## NaSnAs (space group P63mc)
TM results
remark: doubtful: it includes the strain energy of another functional's geometry
E$_{form}$: -0.37 eV per atom

## tetragonal InPt$_9$Y$_2$ (space group P4/mmm)
r2SCAN meta-GGA results
unscreened free-carrier plasma energy ħω_p: 4.10 eV
minimum unscreened ħω_p over polarizations: 3.73 eV
energy of the lowest-lying plasmon: 12.71 eV
fraction of incident sunlight absorbed by an opaque specimen: 41 %
daylight transmittance of a 10 nm film: 13 %
energy width ΔE of the hyperbolic window: 0.00 eV

## tetragonal ordered BeTe$_{0.5}$Se$_{0.5}$ (space group I$\bar{4}$2d)
r²SCAN+rVV10 results
atomic volume: 19.6 Å^3/atom

## rhombohedral ZnCu$_2$La (space group R3m)
r2SCAN meta-GGA results
energy width ΔE of the hyperbolic window: 0.00 eV
avg. Im ε$_{inter}$ for λ from 800 to 2500 nm: 37

## rhombohedral Bi$_2$TeS$_2$ (space group R$\bar{3}$m)
AMSET without the carriers' screening of phonons (r²SCAN's bands fitted to HSE06's, with spin-orbit coupling) results
polar optical phonon (POP) fraction of intrinsic electron scattering at 600 K: 97 %
n-type power factor anisotropy at 600 K (AMSET, best-axis peak over worst-axis value at the same doping): 15.2
AMSET power factor at 600 K and optimal electron doping along the most favourable axis: 6.6 μW/(cm K²)
electrical conductivity at an electron concentration of 10¹⁹ cm⁻³ and 600 K (AMSET): 136 S/cm
AMSET carrier mobility at an n-type doping level of 10¹⁹ cm⁻³ and T = 600 K: 85 cm² V⁻¹ s⁻¹

## hexagonal InLuS$_2$ (space group P6$_3$/mmc)
mBEEF results
m$_e$*: 0.39 m0

## orthorhombic PtPdNb (space group Imm2), in the unit cell of NbCoPd
DFT (PBEsol) results
remark: doubtful: differences from other cells or methods may come from unequal k-meshes, smearings or other settings
min. optical phonon freq. at Γ (imag. as negative): 177.7 1/cm

## cubic ordered Mg$_{1.75}$Cd$_{0.25}$Si (space group P$\bar{4}$3m), sheared by +1.5% between the [110] and [001] axes
PET-OMat-S (machine-learned potential) results
total energy per atom referenced to zero strain: 0.623 meV atom⁻¹
shearing stress: 0.612 GPa

## orthorhombic TiLaSe$_3$ (space group Pnma)
HSE06 hybrid DFT results
calculated band-gap energy: 1.11 eV

## trigonal Ir$_2$RuCo$_2$ (space group P$\bar{3}$m1)
r2SCAN meta-GGA results
ε$_2$^inter(0.5 eV): 140
ε$_2$^inter(0.75 eV): 96
ε$_2$^inter(1 eV): 78
ε$_2$^inter(1.25 eV): 61
ε$_2$^inter(1.5 eV): 60
ε$_2$^inter(2 eV): 38

## Cu2FeSe4 (space group Imma)
r2SCAN meta-GGA results
bulk resistivity times mean free path along the axis where the product is largest: 36.5 ×10⁻¹⁶ Ω m²

## tetragonal Nb$_5$Ge$_3$ (space group I4/mcm)
RPBE results
atomic volume: 17.1 Å^3/atom